{"compound": "Sr4OCl6", "space_group": "P63mc", "system": "(10-10) surface, ending in Cl over 2 Cl, from the bulk band edges", "method": "r²SCAN+rVV10", "surface ionization energy [eV]": 6.69}
{"compound": "ordered GaAs₀.₂₅P₀.₇₅", "space_group": "P4̄3m", "system": "(100) face, top layer half a plane of AsP, then 2 Ga, from the bulk band edges", "method": "HSE06", "surface ionization energy [eV]": 5.69}
{"compound": "double perovskite NaCa₂IO₆", "system": "(010) face, top layer O, then O, from the bulk band edges", "method": "r2SCAN", "surface ionization energy [eV]": 7.05}
{"compound": "ZnSO4", "space_group": "Pnma", "system": "(011) surface, ending in half a plane of ZnO2 over O, from the bulk band edges", "method": "r2SCAN", "surface ionization energy [eV]": 8.58}
{"compound": "CuMg₅O₆", "space_group": "C2/m", "system": "(101̄) face", "method": "r²SCAN+U+rVV10", "surface ionization energy [eV]": 5.04}
{"compound": "tin monosulfide", "space_group": "P2₁2₁2₁", "system": "(010) face, top layer half a plane of Sn, then Sn, from the bulk band edges", "method": "HSE06", "surface ionization energy [eV]": 5.24, "experiment": "SnS (Pnma): surface ionisation energy 4.71 eV (single crystal, 300 K, XPS)"}
{"compound": "Ga4Sb3As", "space_group": "P-43m", "system": "(100) surface, ending in half a plane of SbAs over 2 Ga, from the bulk band edges", "method": "HSE06", "surface ionization energy [eV]": 4.91}
{"compound": "CdAlAsS", "space_group": "R3m", "system": "(11-20) surface", "method": "r2SCAN", "surface ionization energy [eV]": 5.80}
{"compound": "InMoO₄", "space_group": "P3̄m1", "system": "(0001) face, top layer half a plane of In, then O, from the bulk band edges", "method": "r²SCAN+U", "surface ionization energy [eV]": 7.17}
{"compound": "orthorhombic Sr2Si", "space_group": "Pnma", "system": "(101) surface, ending in Sr over Si, from the bulk band edges", "method": "r2SCAN", "surface ionization energy [eV]": 2.70}
{"compound": "LiBaSb", "space_group": "P6₃/mmc", "system": "(101̄2) face", "method": "r²SCAN+rVV10", "surface ionization energy [eV]": 3.47}
{"compound": "α-sodium monouranate", "system": "(100) face, 11.4 Å slab", "method": "HISS+SOC", "surface ionization energy [eV]": 7.22}
{"compound": "Mg2Si2As3P", "space_group": "C2", "system": "(100) surface, ending in half a plane of As over MgSi, from the bulk band edges", "method": "r2SCAN", "surface ionization energy [eV]": 5.61}
{"compound": "Sr2BeN2", "space_group": "I4/mmm", "system": "(110) surface", "method": "r2SCAN", "surface ionization energy [eV]": 3.17}
{"compound": "cubic calcium fluoride", "system": "(311) face, 9.8 Å slab", "method": "HSE06", "surface ionization energy [eV]": 8.91, "experiment": "CaF2 (Fm-3m): surface ionisation energy 11.96 eV (printed as work function, counted from valence band top)"}
{"compound": "delafossite LaCuO₂", "system": "(011̄2) face", "method": "r2SCAN", "surface ionization energy [eV]": 4.11}
{"compound": "Ge4Se3S", "space_group": "Pmn21", "system": "(010) surface, ending in Ge2Se2 over Ge2SeS, from the bulk band edges", "method": "r2SCAN", "surface ionization energy [eV]": 4.49}
{"compound": "Ag₂CdGeTeSe₃", "space_group": "Cm", "system": "(110) face, top layer half a plane of Se, then Ag and Se, from the bulk band edges", "method": "HSE06", "surface ionization energy [eV]": 6.08}
{"compound": "C₁₆H₁₂NiO₁₂", "space_group": "P1̄", "system": "(102) face, top layer H, then half a plane of H, O, O and CO₂, from the bulk band edges", "method": "r²SCAN+rVV10", "surface ionization energy [eV]": 5.73}
{"compound": "MgCd₂STe₂", "space_group": "P3m1", "system": "(112̄0) face, 6.6 Å slab", "method": "PBEsol", "surface ionization energy [eV]": 5.61}
{"compound": "hexalithium uranate", "space_group": "R3̄m", "system": "(101̄1) face, 15.5 Å slab", "method": "HISS+SOC", "surface ionization energy [eV]": 6.09}
{"compound": "Na2TiCl4", "space_group": "Pbam", "system": "(110) surface, ending in Na over Cl, from the bulk band edges", "method": "r²SCAN+U", "surface ionization energy [eV]": 4.20}
{"compound": "BaSnS₃", "space_group": "Pnma", "system": "(010) face, 5.9 Å slab", "method": "HSE06", "surface ionization energy [eV]": 6.24}
{"compound": "type-II clathrate Ge", "space_group": "Fd-3m", "system": "(111) surface, ending in 6 Ge over 3 Ge, from the bulk band edges", "method": "HSE06", "surface ionization energy [eV]": 5.48, "experiment": "Ge (phase not stated): surface ionisation energy 4.8 eV (single crystal, (111) face, photoelectric threshold, freshly vacuum-cleaved, p-type, photoemission)"}